Computed values

| Compound | Symmetry | Theory | Volume, as a learned potential alone relaxes it [Å³ per atom] | Formation energy, as a learned potential alone relaxes it [eV per atom] | Energy above rivals, as a learned potential alone relaxes it [meV per atom] |
|---|---|---|---|---|---|
| NiGe<sub>2</sub>P<sub>3</sub> | Imm2 | a learned potential, which relaxed it where DFT didn't | 18.24 | -0.166 | 58 |